{"formula": "CsIr2SiAs", "sg": "I4mm", "xc": "DFT (r2SCAN)", "magnetic moment [μB per formula unit]": 0.00}
{"formula": "CuCd2AlS4", "sg": "I-42m", "xc": "hybrid DFT (HSE06)", "magnetic moment [μB per formula unit]": 0.00}
{"formula": "FeRh6B3", "sg": "Cmc21", "xc": "DFT (r2SCAN)", "magnetic moment [μB/formula unit]": 4.89}
{"formula": "Ti3Zn2Ga", "sg": "Cmmm", "xc": "DFT (r2SCAN)", "magnetic moment per formula unit [μB]": 0.00}
{"formula": "Sm2LuV3O12", "sg": "I41/a", "xc": "DFT (r2SCAN)", "remark": "4f moments left out", "magnetic moment [μB per formula unit]": 0.00}
{"formula": "MoVPt2Se8", "sg": "P2", "xc": "DFT (PBEsol)", "remark": "another spin order may be lower", "net magnetic moment [μB per formula unit]": 0.92}
{"formula": "La2Al2Ge3", "sg": "R-3m", "xc": "DFT (r2SCAN)", "net magnetic moment [μB/formula unit]": 0.00}
{"formula": "TiCuGeAs", "sg": "P4/nmm", "xc": "r2SCAN+rVV10", "magnetic moment per formula unit [μB]": 0.00}
{"formula": "RbLiO", "sg": "Pnma", "xc": "r2SCAN+U", "total magnetic moment per formula unit [μB]": 0.00}
{"formula": "Ca2Pt3O8", "sg": "C2/m", "xc": "DFT (r2SCAN)", "total spin moment [μB/formula unit]": 0.00}
{"formula": "RhMnNi2Se8", "sg": "C2/m", "xc": "hybrid DFT (HSE06)", "remark": "not the ground state", "total magnetic moment [μB per formula unit]": 2.92}
{"formula": "Fe4NiAl8", "sg": "I4/mmm", "xc": "DFT (r2SCAN)", "net moment [μB/formula unit]": 0.00}
{"formula": "Sc4C3", "sg": "I-43d", "xc": "r2SCAN+rVV10", "total magnetic moment [μB per formula unit]": 0.00}
{"formula": "Mg3Tm", "sg": "Pm-3m", "xc": "r2SCAN+rVV10", "remark": "other calculations of this phase find no net moment", "net moment [μB/formula unit]": 1.57}
{"formula": "MgAl2H8", "sg": "C2", "xc": "vdW-DF-cx", "net magnetic moment [μB per formula unit]": 0.00}
{"formula": "CrRuCl3Br3", "sg": "R3", "xc": "rev-vdW-DF2", "remark": "other calculations of this phase find no net moment", "magnetic moment per formula unit [μB]": 2.0}